{"formula": "tetragonal Ba2Rh3IrSn4", "sg": "P-4m2", "xc": "r2SCAN", "number of electrons in occupied 5p states per Ba atom": 6.0, "band center ε_5p − EF of occupied Ba states [eV]": -13.33, "number of electrons in occupied 4d states per Rh atom": 8.6, "band center ε_4d − EF of occupied Rh states [eV]": -2.23, "number of electrons in occupied 5d states per Ir atom": 8.3, "band center ε_5d − EF of occupied Ir states [eV]": -2.54}
{"formula": "monoclinic CuPuBr5", "sg": "C2/c", "xc": "r2SCAN+U+rVV10", "number of electrons in occupied 3d states per Cu atom": 9.8, "centroid of the occupied Cu 3d PDOS (E_VBM = 0) [eV]": -1.51, "number of electrons in occupied 6d states per Pu atom": 2.2, "number of electrons in occupied 5f states per Pu atom": 5.0, "centroid of the occupied Pu 5f PDOS (E_VBM = 0) [eV]": -1.51, "number of electrons in occupied 4p states per Br atom": 5.3}
{"formula": "tetragonal MnPt12In3", "sg": "P4/mmm", "xc": "r2SCAN", "number of electrons in occupied 5p states per In atom": 2.1, "band center ε_5p − EF of occupied In states [eV]": -4.76}
{"formula": "tetragonal SrLa2YRu", "sg": "P4/mmm", "xc": "r2SCAN", "number of electrons in occupied 5d states per La atom": 2.3, "band center ε_5d − EF of occupied La states [eV]": -1.56, "number of electrons in occupied 4f states per La atom": 0.2, "band center ε_4f − EF of occupied La states [eV]": -1.50, "number of electrons in occupied 4d states per Y atom": 1.8, "band center ε_4d − EF of occupied Y states [eV]": -1.40}
{"formula": "monoclinic Sc4SbTeSe2", "sg": "P2/m", "xc": "r2SCAN", "number of electrons in occupied 3d states per Sc atom": 1.9, "band center ε_3d − EF of occupied Sc states [eV]": -2.93, "number of electrons in occupied 5s states per Sb atom": 1.6, "band center ε_5s − EF of occupied Sb states [eV]": -10.06, "number of electrons in occupied 5p states per Sb atom": 4.0, "band center ε_5p − EF of occupied Sb states [eV]": -3.03}
{"formula": "monoclinic Rb3Y2ThS6", "sg": "C2/m", "xc": "r2SCAN+rVV10", "number of electrons in occupied 3p states per S atom": 4.9, "band center ε_3p − EF of occupied S states [eV]": -4.41}
{"formula": "monoclinic CsCuScCl5", "sg": "C2/c", "xc": "r2SCAN+rVV10", "number of electrons in occupied 5p states per Cs atom": 6.0, "centroid of the occupied Cs 5p PDOS (E_VBM = 0) [eV]": -7.74, "number of electrons in occupied 3d states per Cu atom": 9.8, "centroid of the occupied Cu 3d PDOS (E_VBM = 0) [eV]": -0.44, "number of electrons in occupied 3d states per Sc atom": 1.5, "number of electrons in occupied 3p states per Cl atom": 5.6}
{"formula": "LaBi6O4(PO4)4", "sg": "P-1", "xc": "r2SCAN", "number of electrons in occupied 6p states per Bi atom": 1.3, "centroid of the occupied Bi 6p PDOS (E_VBM = 0) [eV]": -6.10, "number of electrons in occupied 3p states per P atom": 1.0, "centroid of the occupied P 3p PDOS (E_VBM = 0) [eV]": -7.91, "number of electrons in occupied 2p states per O atom": 4.9, "centroid of the occupied O 2p PDOS (E_VBM = 0) [eV]": -5.45}
{"formula": "monoclinic (NO2)2(S3O10)", "sg": "Cc", "xc": "r2SCAN+rVV10", "number of electrons in occupied 2p states per N atom": 2.2, "centroid of the occupied N 2p PDOS (E_VBM = 0) [eV]": -11.10, "number of electrons in occupied 3p states per S atom": 1.4, "centroid of the occupied S 3p PDOS (E_VBM = 0) [eV]": -6.23, "number of electrons in occupied 2p states per O atom": 4.5, "centroid of the occupied O 2p PDOS (E_VBM = 0) [eV]": -3.82}
{"formula": "monoclinic La3MgRh", "sg": "C2/m", "xc": "r2SCAN", "number of electrons in occupied 5d states per La atom": 2.4, "band center ε_5d − EF of occupied La states [eV]": -1.52, "number of electrons in occupied 4f states per La atom": 0.2, "band center ε_4f − EF of occupied La states [eV]": -1.59, "number of electrons in occupied 4d states per Rh atom": 8.3, "band center ε_4d − EF of occupied Rh states [eV]": -2.70}
{"formula": "orthorhombic SrCaBi3", "sg": "Pnna", "xc": "r2SCAN+rVV10", "number of electrons in occupied 6s states per Bi atom": 1.9, "band center ε_6s − EF of occupied Bi states [eV]": -10.72, "number of electrons in occupied 6p states per Bi atom": 3.9, "band center ε_6p − EF of occupied Bi states [eV]": -2.26}
{"formula": "monoclinic CuFeIO6", "sg": "Pc", "xc": "r2SCAN", "number of electrons in occupied 3d states per Cu atom": 9.2, "centroid of the occupied Cu 3d PDOS (E_VBM = 0) [eV]": -2.49, "number of electrons in occupied 3d states per Fe atom": 5.7, "centroid of the occupied Fe 3d PDOS (E_VBM = 0) [eV]": -4.80, "number of electrons in occupied 5p states per I atom": 1.5, "centroid of the occupied I 5p PDOS (E_VBM = 0) [eV]": -7.74}